Computed values

crystal	symmetry	functional	atomic volume [Å³ per atom]
CoNiAl4	P4/mmm	EAM (force field)	14.9